DFT results

Within r²SCAN+rVV10, PbLa2Br2 (space group R-3m, #166) is found to have a unit cell volume (hexagonal axes) of 538.6 Å³, a number of formula units Z of 3 and a volume per atom of 35.91 Å³.

CaAlSnH (space group P3m1, #156) was studied in r²SCAN+D3(BJ), where its unit cell volume equals 80.87 Å³ and its number of formula units Z equals 1.

In2Zr5N3 (space group R-3m) was studied in r2SCAN, where its unit cell volume (hexagonal axes, 30 atoms) equals 490.2 Å³.

Within PBE, O3-type NaCoO2 is found to have a unit cell volume (hexagonal axes, Z = 3) of 116.8 Å³ and a volume per atom of 9.737 Å³.

Within PET-OMAD-S (machine-learned potential), TaRuCo2 (space group P4/mmm) is found to have a unit cell volume (4 atoms) of 50.10 Å³.

Within AM05, InP is found to have a unit cell volume (8 atoms) of 207.0 Å³ and a volume per atom of 25.87 Å³.

Within optB86b-vdW, TiSn2Se6 (space group C2/m, #12) is found to have a unit cell volume (18 atoms) of 446.5 Å³.

Na3Ba7Pt2 (space group Cmmm) was studied in r2SCAN, where its unit cell volume equals 1220 Å³, its number of formula units Z equals 2 and its volume per atom equals 50.83 Å³.

Within HSE06+D3, BaCd2I6 (space group P-3m1) is found to have a unit cell volume of 340.9 Å³ and a number of atoms in the cell of 9.

O3-LiMoO2 was studied in vdW-DF-cx, where its unit cell volume (hexagonal axes, 12 atoms) equals 107.7 Å³.

K4CdP2 (space group R-3m, #166) was studied in PBEsol, where its unit cell volume (hexagonal axes) equals 737.4 Å³ and its number of formula units Z equals 3.

Within r2SCAN, NiSbS (space group P2_13, #198) is found to have a unit cell volume of 208.9 Å³ and a number of formula units Z of 4.

Within r²SCAN+rVV10, WV3S6Te2 (space group P3m1) is found to have a unit cell volume of 235.4 Å³, a number of atoms in the cell of 12 and a volume per atom of 19.62 Å³.

Within PBE+U, KFeHfF7 (space group Cmcm, #63) is found to have a unit cell volume (Z = 4) of 593.6 Å³.

Within r2SCAN, Li4(SO4)S (space group C2) is found to have a unit cell volume (Z = 2) of 262.0 Å³ and a volume per atom of 13.10 Å³.

Within LDA, Ge2ZrTiO6 (space group P4/mmm) is found to have a unit cell volume (10 atoms) of 122.6 Å³ and a volume per atom of 12.26 Å³.

Within AM05, NaLiNb2O6 (space group R3) is found to have a unit cell volume (hexagonal axes, 30 atoms) of 343.5 Å³.

Within PET-OMat-S (machine-learned potential), TiNiSi2 (space group P4/mmm, #123) is found to have a unit cell volume of 51.28 Å³ and a number of atoms in the cell of 4.

Within PET-OMat-S (machine-learned potential), Ag2Cu4Pt3Sn3 (space group P3m1, #156) is found to have a unit cell volume of 200.0 Å³, a number of atoms in the cell of 12 and a volume per atom of 16.67 Å³.

Within r²SCAN+rVV10, LaScCo4Ni2C2 (space group I4/mmm, #139) is found to have a unit cell volume (20 atoms) of 235.1 Å³ and a volume per atom of 11.76 Å³.

Pb3HfTi2O9 (space group Cmmm, #65) was studied in BLYP, where its unit cell volume equals 409.9 Å³ and its number of formula units Z equals 2.

Ga2Al3As4Sb (space group R3m) was studied in PBE, where its unit cell volume (hexagonal axes) equals 745.0 Å³, its number of atoms in the cell equals 30 and its volume per atom equals 24.83 Å³.

TaPdGe (space group P-62m, #189) was studied in optPBE-vdW, where its unit cell volume (9 atoms) equals 146.0 Å³ and its volume per atom equals 16.23 Å³.

Within SevenNet-0 (machine-learned potential), In2VCS (space group P-6m2, #187) is found to have a unit cell volume of 95.15 Å³ and a number of formula units Z of 1.